First-principles data

PET-OMAD-S (machine-learned potential) predicts that InGa3N3As (Cm, no. 8) has an elastic Debye temperature θD of 411.1 K. PET-OMat-S (machine-learned potential) gives Cs2YbCl4 (I4/mmm, no. 139) a mean atomic volume of 35 Å3/atom. r2SCAN gives SrPd2Si2 (I4/mmm, no. 139) a resistivity ρ at 300 K of 23 micro-ohm cm. HSE06 gives migration of the Sn interstitial in β-gallium oxide (C2/m, no. 12) (q = +4) (remark: r2SCAN's barrier changed by +0.36 eV from the smaller supercell to the larger, so it may not be converged in the cell's size; In r2SCAN a form with the displaced host atom further from the guest, or the host further rearranged, lies up to 0.5 eV below the lowest compact form) a migration barrier along [0 0 1] of 1.05 eV. r2SCAN+rVV10 predicts that BaCaAsH (P6_3mc, no. 186) has a ⟨q_Bader⟩(Ba) of 1.36 e, a ⟨q_Bader⟩(Ca) of 1.41 e, a ⟨q_Bader⟩(As) of -2.00 e and a ⟨q_Bader⟩(H) of -0.77 e. r2SCAN+rVV10 with HSE06 band edges gives CaTiO3(010) [Pnma] deposited on In2S3(001) [I4_1/amd] a valence band step from the substrate to the film of -1.03 eV and a conduction band step from the substrate to the film of 0.963 eV. r2SCAN gives Sc5Rh2PdIn2 (P4/mbm) an occupation n_5s per In atom of 1.3, a centre of gravity of the occupied In 5s states with respect to the Fermi energy of -5.69 eV, an occupation n_5p per In atom of 2.5 and a centre of gravity of the occupied In 5p states with respect to the Fermi energy of -2.40 eV. r2SCAN+rVV10 gives germane (GeH4) (C2/c, no. 15) (at 8 GPa) a mean atomic volume of 8 Å3/atom. r2SCAN + spin-orbit coupling predicts that AgInSeS (Cc, no. 9) (remark: The undoped crystal's own electrons and holes change the coefficient by 10 μV/K or more up to 10¹⁹ per cm³ at 900 K, and the second set's often at heavier doping and lower temperature too. Those values, of which some even have their sign reversed, hang on the gap, and on giving electrons and holes the same relaxation time. r2SCAN usually makes a gap too narrow. HSE06 gives these bands a gap of 1.22 eV) has a Seebeck coefficient at zero doping and 600 K with 1/τ(E) ∝ DOS(E) of -534 uV/K and a Seebeck coefficient at zero doping and 900 K with 1/τ(E) ∝ DOS(E) of -343 uV/K. r2SCAN gives the (103) surface of Hg-1212 (Ba2CaCu2HgO6) (P4/mmm, no. 123) (terminated by half a plane of CaHg over CuO, from the bulk band edges) a surface electron affinity of 3.0 eV. r2SCAN with HSE06 band edges predicts that substitutional Al on the Ge site in MgGe2O5 (P-1, no. 2) (site 1b at 0 0 0.5) (remark: further charges may be stable) has a photoluminescence linewidth at room temperature for recombination of a conduction-band electron with the defect in charge state 0 of 0.72 eV. r2SCAN+SOC gives substitutional Se on the Te site in VSiTe (P4/nmm, no. 129) (1 in 8) an electronic DOS in a window of about ±0.4 eV centered on the Fermi energy of 0.546 states/eV per atom. r2SCAN gives LaY3In4S12 (Pm) an enthalpy of formation of -1.6 eV/atom. HSE06 gives BaFe4P12 (Im-3, no. 204) a computed band gap Eg of 0.0 eV. PBEsol predicts that WRuCoPt (Pmmm, no. 47) has a Poisson's ratio νH in the Hill approximation of 0.268, a longitudinal wave velocity of the polycrystalline aggregate of 5.713 km s⁻¹, an aggregate shear-wave velocity VS of 3.216 km s⁻¹ and an elastic Debye temperature θD of 448.3 K. r2SCAN gives erbium oxyselenide (Er2O2Se) (P-3m1, no. 164) a mh* (ab plane) of 0.52 m0 and an effective mass of holes in the c direction of 4.7 m0.